Task: estimate the r2SCAN result for V4Ti2Si3C3 (space group C2/c, no. 15).
Answer: mean imaginary dielectric constant ε₂ due to interband transitions at wavelengths of 800 to 2500 nm 36

Q: What does r2SCAN give for FeVNb (space group Imma, no. 74)?
A: The mean imaginary dielectric constant ε₂ due to interband transitions at wavelengths of 800 to 2500 nm is 43.

Q: What does r2SCAN give for AuFeY2C (space group P4/mmm, no. 123)?
A: The mean imaginary dielectric constant ε₂ due to interband transitions at wavelengths of 800 to 2500 nm is 22.

Q: What does r2SCAN give for HfIn2 (space group Cmcm)?
A: The mean imaginary dielectric constant ε₂ due to interband transitions at wavelengths of 800 to 2500 nm is 34.

Q: What does r2SCAN give for Ga2Cu2ZrHf (space group P-6m2, no. 187)?
A: The mean imaginary dielectric constant ε₂ due to interband transitions at wavelengths of 800 to 2500 nm is 32.

Task: estimate the r2SCAN result for ScIrIn (space group P-62m).
Answer: mean imaginary dielectric constant ε₂ due to interband transitions at wavelengths of 800 to 2500 nm 29

Task: estimate the r2SCAN result for orthorhombic zirconium ruthenium phosphide.
Answer: mean imaginary dielectric constant ε₂ due to interband transitions at wavelengths of 800 to 2500 nm 21

Task: estimate the r2SCAN result for SnPd2Zr2 (space group P4/mbm, no. 127).
Answer: mean imaginary dielectric constant ε₂ due to interband transitions at wavelengths of 800 to 2500 nm 32